DFT results

crystal  space group  theory  result
NbF4  I4/mmm  r2SCAN+rVV10  volume of the unit cell (10 atoms) 130.9 Å³; volume per atom 13.09 Å³
Au3CuCl4  I-42m  hybrid DFT (HSE06)  unit cell volume (Z = 2) 401.6 Å³
Ba2SrTaO6  I4/m  DFT (r2SCAN)  unit cell volume (20 atoms) 327.0 Å³
In7AlAs8  F-43m  hybrid DFT (HSE06)  unit-cell volume 1771 Å³; number of formula units Z 4; volume per atom 27.67 Å³
rock-salt GeSe  Fm-3m  DFT (LDA)  volume of the unit cell (8 atoms) 167.6 Å³
Hf2ZrTiN  P4/mmm  DFT (r2SCAN)  unit-cell volume 89.10 Å³; number of atoms in the cell 5; volume per atom 17.82 Å³
Ni4GaAlSn2  Pmmm  DFT (PBEsol)  volume of the unit cell 109.0 Å³; number of formula units Z 1
CuBe2BSe4  I-42m  r2SCAN+rVV10  conventional cell volume 270.9 Å³; number of formula units Z 2
CaGeN2  I-42d  PET-MAD-S 1.6 (machine-learned potential)  unit cell volume (16 atoms) 211.0 Å³
Na3As (trisodium arsenide)  Fm-3m  PET-OMat-S (machine-learned potential)  unit cell volume (Z = 4) 370.9 Å³
Li9CuO2(O2)4  C2/m  DFT (PBE)  unit cell volume (40 atoms) 342.0 Å³
CdZn3Te4  P-43m  PET-MAD-S 1.6 (machine-learned potential)  cell volume 240.8 Å³; number of formula units Z 1
ordered Cd0.8Zn0.2Se0.4Te0.6  R3m  vdW-DF  volume of the conventional unit cell (hexagonal axes, 30 atoms) 1006 Å³
CuIn2BiSe2  I-4m2  DFT (PBEsol)  unit cell volume (Z = 2) 339.1 Å³
TiWNiAl  F-43m  PET-OMat-S (machine-learned potential)  conventional cell volume (16 atoms) 231.4 Å³
WMoPdSi3  Amm2  MACE-MPA-0 (machine-learned potential)  cell volume V 168.1 Å³; number of atoms in the cell 12